Calculated properties

intermetallic Zr2Pd9Au (#123) by r2SCAN meta-GGA => volume-normalised absorption cross-section of a small spherical particle in water over 400–700 nm 10 μm²/μm³, volume-normalised absorption cross-section of a small spherical particle in water over 700–1350 nm 4.3 μm²/μm³
Y8P4Se3S (#166) by r2SCAN meta-GGA => Y 4d projected DOS at the Fermi level (states/eV per Y atom) 0.58, P 3p projected DOS at the Fermi level (states/eV per P atom) 0.072, Se 4p projected DOS at the Fermi level (states/eV per Se atom) 0.084, S 3p projected DOS at the Fermi level (states/eV per S atom) 0.074
intermetallic SrScPt2 (#166) by r2SCAN meta-GGA => mean atoms-in-molecules (AIM) charge on Sr 1.40 e, mean atoms-in-molecules (AIM) charge on Sc 1.61 e, mean atoms-in-molecules (AIM) charge on Pt -1.51 e
tantalum aluminum carbide Ta3AlC (#63) by r2SCAN meta-GGA => absorptive part of the interband relative permittivity at 3 eV 15, absorptive part of the interband relative permittivity at 5 eV 9.7